Ge3Sb4O12 (I-43d) by r²SCAN => Sb 5p electron count per atom (filled states) 1.4, centre of gravity of the occupied Sb 5p states with respect to the top of the valence band -3.63 eV, O 2p electron count per atom (filled states) 5.1, centre of gravity of the occupied O 2p states with respect to the top of the valence band -3.12 eV
orthorhombic Nb13Rh3 (#38) by r²SCAN => L* (CIELAB colour) 85, color coordinate a* 0.00, CIELAB b* 4, C* 4
tetragonal UAu2Al2 (#129) by r²SCAN => Al 3p electron count per atom (filled states) 2.3, occupied Al 3p band center relative to the Fermi level -3.23 eV
HfP2Se6 (R3) by r2SCAN+rVV10 => vibrational free energy at 50 K 34 meV/atom, vibrational free energy at 100 K 29 meV/atom, vibrational free energy at 200 K 8 meV/atom, vibrational free energy at 298 K -24 meV/atom, vibrational free energy at 600 K -162 meV/atom, vibrational free energy at 1000 K -404 meV/atom